Computed values

Q: What does r²SCAN give for Bi1 C1 Sn1 Y4 [Cmcm]?
A: The bare conduction-electron plasma energy E_p is 2.34 eV, the first (lowest) plasmon energy is 14.10 eV, the solar absorptivity of the opaque material is 58 %, the daylight transmittance of a 10 nm film is 33 %, the hyperbolic spectral bandwidth Δ(ħω) is 0.00 eV and the average interband ε₂ between 800 and 2500 nm is 17.

Task: estimate the r²SCAN result for O10 Sr4 Ta3 [I4/mmm].
Answer: bare conduction-electron plasma energy E_p 3.78 eV, lowest bare plasma energy over all polarisations 1.77 eV, first (lowest) plasmon energy 2.26 eV, energy width of the transparent range above the plasmon 0.08 eV, quasi-static Q_LSPR (−ε_1/ε_2) at 633 nm 1.5 and solar absorptivity of the opaque material 42 %

Q: What does r²SCAN give for LaSc2O2N [P-3m1]?
A: The bare conduction-electron plasma energy E_p is 3.85 eV, the lowest bare plasma energy over all polarisations is 2.93 eV, the first (lowest) plasmon energy is 2.85 eV, the energy width of the transparent range above the plasmon is 0.00 eV, the quasi-static Q_LSPR (−ε_1/ε_2) at 633 nm is 1.7 and the solar absorptivity of the opaque material is 39 %.

Q: What does r²SCAN give for HfTa5W6 [Immm]?
A: The bare conduction-electron plasma energy E_p is 6.95 eV, the lowest bare plasma energy over all polarisations is 6.60 eV, the first (lowest) plasmon energy is 23.73 eV, the quasi-static Q_LSPR (−ε_1/ε_2) at 633 nm is 0.20, the solar absorptivity of the opaque material is 35 % and the daylight transmittance of a 10 nm film is 31 %.

Task: estimate the r²SCAN result for Ge3 Hf5 N1 [P6₃/mcm].
Answer: bare conduction-electron plasma energy E_p 2.81 eV, lowest bare plasma energy over all polarisations 2.28 eV, first (lowest) plasmon energy 18.77 eV, solar absorptivity of the opaque material 50 %, daylight transmittance of a 10 nm film 25 % and hyperbolic spectral bandwidth Δ(ħω) 0.00 eV

Q: What does r2SCAN+rVV10 give for Ba2 Co1 Ir1 [R3m]?
A: The bare conduction-electron plasma energy E_p is 2.25 eV, the lowest bare plasma energy over all polarisations is 1.89 eV, the first (lowest) plasmon energy is 7.27 eV, the solar absorptivity of the opaque material is 54 %, the daylight transmittance of a 10 nm film is 37 % and the hyperbolic spectral bandwidth Δ(ħω) is 0.00 eV.

Q: What does r²SCAN give for Ga1 La2 Si3 [Imm2]?
A: The bare conduction-electron plasma energy E_p is 4.27 eV, the lowest bare plasma energy over all polarisations is 3.77 eV, the first (lowest) plasmon energy is 14.14 eV, the quasi-static Q_LSPR (−ε_1/ε_2) at 633 nm is 0.03, the solar absorptivity of the opaque material is 43 % and the daylight transmittance of a 10 nm film is 29 %.

Q: What does r2SCAN+U give for Ni1 O12 Sb3 Sr4 [Im-3m]?
A: The bare conduction-electron plasma energy E_p is 2.42 eV, the first (lowest) plasmon energy is 1.14 eV, the interband threshold energy E_ib is 0.44 eV, the energy width of the transparent range above the plasmon is 0.42 eV, the solar absorptivity of the opaque material is 81 % and the daylight transmittance of a 10 nm film is 91 %.

Task: estimate the r²SCAN result for C1 Tc2 [P6₃/mmc].
Answer: bare conduction-electron plasma energy E_p 6.01 eV, lowest bare plasma energy over all polarisations 4.95 eV, solar absorptivity of the opaque material 43 %, daylight transmittance of a 10 nm film 10 %, hyperbolic spectral bandwidth Δ(ħω) 0.16 eV and average interband ε₂ between 800 and 2500 nm 12